Formula & Space group & Theory & Computed offset of the lowest direct gap above the band gap from the TASK meta-GGA [eV] \\
\hline
SnV₄O₁₂ & P-1 & TASK & 0.01 \\
AuSe₂ & P2₁/m & TASK & 0.63 \\
calcium tin oxide & I4/mcm & TASK & 0.00 \\
Ga₂MoO₆ & P4₂/mnm & TASK & 0.00 \\